When IrGe (No. 194) is calculated with DFT (r2SCAN), the DOS within ~0.4 eV of EF is 0.334 states/eV per atom.
When GaIn2PtZr4 (No. 139) is calculated with DFT (PBEsol), the DOS within ~0.4 eV of EF is 0.696 states/eV per atom, the Hill-averaged shear modulus GH is 51.34 GPa, the Young's modulus (Voigt–Reuss–Hill average) is 134.3 GPa, the highest Γ-point phonon frequency of the simulation cell is 240.3 cm⁻¹, the mixing enthalpy with respect to P4/mmm Zr4PtIn3 and P4/mmm Zr4PtGa3 is 15.53 meV per atom and the polycrystalline Poisson's ratio ν (Hill average) is 0.308.